DFT results

| compound | symmetry | theory | result |
|---|---|---|---|
| Au2FeCoF12 | P-1, No. 2 | rev-vdW-DF2 | volume of the conventional unit cell 217.1 Å³; number of atoms in the cell 16; volume per atom 13.57 Å³ |
| Sr2HfZrN4 | C2/m, No. 12 | PET-OMAD-S (machine-learned potential) | volume of the conventional unit cell (16 atoms) 225.1 Å³ |